P-type carriers in monoclinic MgSb₄Se₇ [#12] was studied in HSE06 + spin-orbit coupling, where its highest power factor normalised by the relaxation time at room temperature equals 23 ×10¹⁰ W/(m K² s), its highest power factor normalised by the relaxation time at 600 K equals 40 ×10¹⁰ W/(m K² s) and its highest power factor normalised by the relaxation time at 900 K equals 45 ×10¹⁰ W/(m K² s).

Within r2SCAN with HSE06 band edges, ZnTe(110) contacted by PdSi (remark: this method failed a lab check: a barrier's change between two contacts on one III–V crystal; this method failed a lab check: a barrier's change between two nitrides or other such compounds on Si or Ge) is found to have an electron injection barrier of 1.17 eV and a hole injection barrier of 0.79 eV.